Computed values

We ran r²SCAN on the La-Pt-In compound LaPt4In6 (I-42m) and found that its volume is 22.5 Å³ per atom. When sodium actinium iodide (NaAcI4) (C2/m) is calculated with r2SCAN+rVV10, the mean Bader basin volume (Na) is 10.4 Å³, the mean Bader basin volume (Ac) is 26.9 Å³ and the mean Bader basin volume (I) is 56.1 Å³. We ran r²SCAN on the La-Pd-Al compound La2Pd2Al (C2/c) (remark: metallic, and in good metals electrons carry most of the heat) and found that its bulk over shear modulus is 3.14, its longitudinal sound speed is 3.91 km/s, its transverse sound speed is 1.85 km/s, its mean sound speed is 2.08 km/s, its Debye temperature is 217 K and its minimum lattice thermal conductivity is 0.52 W/(m K). We ran TASK on ordered In1.5Al0.5O3 (R3) and found that its calculated excess of the least direct gap over the band gap in TASK is 0.10 eV. We ran r2SCAN+rVV10 with HSE06 band edges on BP(111)A covered by Ta2C(0001), lattice match 3 (remark: this method failed a lab check: a barrier's change between two metals on one substrate) and found that its electron barrier is 0.379 eV and its hole barrier is 1.57 eV. We ran HSE on Ni5Al6O14 (P-1) and found that its calculated band gap is 4.74 eV. We ran r2SCAN with HSE06 band edges on Si vacancy in CuSi2P3 (Cc) (site 4a at 0.01 0.25 0.5) and found that its unpaired electrons (charge 0) is 0.00, its unpaired electrons (charge -2) is 0.00 and its unpaired electrons (charge -3) is 1. When the Pd-Zn-Bi compound Pd9Zn2Bi (P4/mmm) is calculated with r²SCAN, the shear modulus is 36.7 GPa, the Young's modulus is 102 GPa, the Poisson ratio is 0.39, the density is 11.6 g/cm³, the hydrostatic bulk modulus is 159 GPa and the universal anisotropy index is 1.9. We ran HSE on hole carriers in lithium holmium oxide (LiHoO2) (P21/c) and found that its Seebeck coefficient at 900 K (doping 1e+18 per cm³) is 838 μV/K, its Seebeck coefficient at 900 K (doping 1e+19 per cm³) is 640 μV/K, its Seebeck coefficient at 900 K (doping 1e+20 per cm³) is 441 μV/K and its Seebeck coefficient at 900 K (doping 1e+21 per cm³) is 242 μV/K. We ran r²SCAN on the zinc-blende BeO(110) surface and found that its surface ionization energy is 7.55 eV. We ran r2SCAN+rVV10 on a film of PbZrO3(001) (distorted by relaxation) on Mo2N(001) (remark: carriers leaked into the film; this method missed its lab check) and found that its electronic permittivity of the film along the normal is 5.73. We ran r2SCAN+rVV10 on Sr3OSe2 (C2/c) and found that its nearest neighbours (Sr–O) is 2.32 Å and its nearest neighbours (Sr–Se) is 3.10 Å. We ran r²SCAN on the Sr-Mn-Al compound SrMnAl9 (P63/mmc) and found that its mean Bader charge (Sr) is 1.33 e, its mean Bader charge (Mn) is -4.03 e and its mean Bader charge (Al) is 0.30 e. We ran r²SCAN on BeGeP2 (I-42d) (at 600 K) and found that its median free path (heat carriers) is 210 nm, its median speed (heat carriers) is 3.8 km/s and its median lifetime (heat carriers) is 50 ps. When palladium iridium telluride (Pd2IrTe6) (P-31m) is calculated with r2SCAN+rVV10, the permittivity at 633 nm (ε1) is -5.0 and the permittivity at 633 nm (ε2) is 22. When the Ca-Ni-Zn compound Ca2NiZn (P21/m) is calculated with r²SCAN, the interband ε2 (3 eV) is 7.1 and the interband ε2 (5 eV) is 2.7. When zirconium copper indium carbide (Zr4CuInC2) (P-6m2) is calculated with r²SCAN, the mean interband ε2 from 800 to 2500 nm is 35. We ran HSE on SrLaMgSbO6 (P21) and found that its calculated band gap is 5.46 eV. When aluminum oxide (Al2O3) (Pm) is calculated with r²SCAN, the nearest neighbours (Al–O) is 1.72 Å. We ran HSE on magnesium indium sulfide (Mg2In2S5) (P-3m1) and found that its calculated band gap is 2.16 eV. When the Mg-Au-Al compound Mg3Au4Al4 (Immm) is calculated with r²SCAN, the states at the Fermi level is 0.30 per eV per atom. When potassium copper zirconium selenide (KCuZrSe3) (Cmcm) is calculated with r²SCAN, the elastic constant (C44) is 8.5 GPa, the elastic constant (C55) is 30.0 GPa and the elastic constant (C66) is 21.3 GPa. We ran r²SCAN on sodium silver osmium chloride (NaAgOsCl6) (P-31c) and found that its field gradient Vzz (Cl) is 18.5 ×10²¹ V/m², its quadrupole coupling size (Cl) is 36.5 MHz and its highest NQR line (Cl) is 18.5 MHz. When Sc4GeS2 (Cmcm) is calculated with r²SCAN, the bulk modulus is 95 GPa. We ran r2SCAN with spin–orbit coupling on conduction-band electrons in rutile TiO2 and found that its highest power factor over relaxation time (300 K) is 58 ×10¹⁰ W/(m K² s), its highest power factor over relaxation time (600 K) is 120 ×10¹⁰ W/(m K² s) and its highest power factor over relaxation time (900 K) is 150 ×10¹⁰ W/(m K² s). We ran r²SCAN on BeB2C2 (Pmmn) and found that its strongest infrared line is 1266 cm-1, its strongest infrared line's intensity is 1446 km/mol, its total infrared intensity is 4157 km/mol and its highest polar longitudinal frequency is 1349 cm-1. When a PbBr2(100)/MgTa2O6(100) stack is calculated with r2SCAN+rVV10 with HSE06 band edges, the valence offset (film less substrate) is 1.30 eV. We ran r²SCAN on La3AgSiS7 (P63) and found that its shear modulus is 33.9 GPa, its Young's modulus is 87.0 GPa, its Poisson ratio is 0.28, its density is 4.65 g/cm³, its hydrostatic bulk modulus is 66.4 GPa and its universal anisotropy index is 0.02. We ran r²SCAN on neodymium nickel silicide (NdNiSi2) (Cmcm) and found that its formation energy is -0.85 eV per atom. When a (110) slab of Ca-Au-In compound Ca4Au5In (P4/mmm) (10.1 Å film) is calculated with HISS (remark: doubtful), the density of states within about 0.2 eV of the Fermi level is 0.535 states/eV per atom. We ran HSE on barium magnesium phosphide (BaMg2P2) (P-3m1) and found that its calculated smallest direct gap is 2.506 eV. When Cu2CoSeO6 (P-1) is calculated with r2SCAN+U, the electron density of states mass is 5.0 m_e, the effective density of conduction states at 300 K is 2.8e+20 per cm³, the distance to the next conduction band of its spin is 0.03 eV, the hole mass is 9.5 m_e, the hole density of states mass is 9.6 m_e and the effective density of valence states at 300 K is 7.5e+20 per cm³.